| Compound | Symmetry | Functional | Result |
|---|---|---|---|
| InFeF<sub>6</sub> | R-3, rhombohedral | r²SCAN | cell volume V (hexagonal axes, Z = 3) 325.7 Å³; volume per atom 13.57 Å³ |
| NiPr | Cmcm, orthorhombic | r²SCAN0 | cell volume V (Z = 4) 177.6 Å³ |
| TlNaCl<sub>3</sub> | Fm-3m, cubic | PBEsol | cell volume V (40 atoms) 1300 Å³; volume per atom 32.50 Å³ |
| NbSe3 | P21/m | rev-vdW-DF2 | cell volume V (Z = 2) 170.6 Å³ |
| PdNiSi | P4/nmm, tetragonal | PET-OMat-S (machine-learned potential) | cell volume V 77.07 Å³; number of atoms in the cell 6; volume per atom 12.85 Å³ |
| AlInZn<sub>3</sub>O<sub>6</sub> | R3m, rhombohedral | r²SCAN | cell volume V (hexagonal axes, Z = 3) 377.2 Å³ |
| Pd<sub>3</sub>NiLi<sub>8</sub>Si<sub>4</sub> | P-43m, cubic | r²SCAN | cell volume V 199.8 Å³; number of formula units Z 1; volume per atom 12.49 Å³ |
| LuCo3 | R-3m | r²SCAN+D3 | cell volume V (hexagonal axes, 36 atoms) 496.1 Å³; volume per atom 13.78 Å³ |